Q: What does r2SCAN give for cubic MgZr6In in Pm-3, no. 200 (remark: metallic, and in good metals electrons carry most of the heat)?
A: The bulk over shear modulus is 1.86, the longitudinal sound speed is 5.01 km/s, the transverse sound speed is 2.80 km/s, the mean sound speed is 3.12 km/s, the Debye temperature is 329 K and the minimum lattice thermal conductivity is 0.74 W/(m K).

Q: What does B1WC give for rhombohedral ordered Mg0.5Cd0.25Zn0.25Se in R3m, no. 160?
A: The calculated smallest direct gap is 1.426 eV.

Task: estimate the r2SCAN+rVV10 result for monoclinic ordered CdSnAs0.5P1.5 in C2, no. 5.
Answer: quadrupole coupling size (As) 119 MHz and highest NQR line (As) 64.0 MHz

Q: What does r2SCAN give for Ti substituting for Nb (next to 2 Nb, 4 Ni and 6 Rh) in NbRhNi in Amm2 (25% Ti)?
A: The density of states within about 0.4 eV of the Fermi level is 0.654 states/eV per atom.

Task: estimate the rev-vdW-DF2 result for Pt2AgAu in P2/m.
Answer: density of states within about 0.2 eV of the Fermi level 0.505 states/eV per atom and mean Fermi velocity 6.115 10⁵ m/s

Q: What does r2SCAN with HSE06 band edges give for an aluminum-on-titanium substitution in cubic ordered BaZr0.5Ti0.5O3 in Fm-3m, no. 225?
A: The emission width at 300 K (electron capture at charge 0) is 0.62 eV.

Task: estimate the r2SCAN result for monoclinic PaCrAl in C2/m, no. 12.
Answer: states at the Fermi level 0.84 per eV per atom

Q: What does r2SCANh give for szomolnokite (FeSO4·H2O)?
A: The calculated band gap is 3.1 eV.

Task: estimate the HSE06 result for LiCa2HgF8 in P-1.
Answer: sizes of the largest moments within atomic spheres (Hg) 0.35 μB and sizes of the largest moments within atomic spheres (F) 0.17 μB

Q: What does r2SCAN give for Hf6NO in P-3 (-1% biaxial strain in the (0001) plane)?
A: The density of states within about 0.4 eV of the Fermi level is 0.467 states/eV per atom, the energy relative to the unstrained cell is 3.268 meV/atom and the mean in-plane stress, positive in tension is -3.124 GPa.

Task: estimate the HSE06 result for triclinic C12H14N2O10U in P-1, no. 2.
Answer: calculated band gap 3.8 eV

Q: What does mBEEF give for orthorhombic LaPtGe2 in Cmcm, no. 63 (remark: doubtful: it includes the strain energy of another functional's geometry)?
A: The formation energy is -1.1 eV per atom.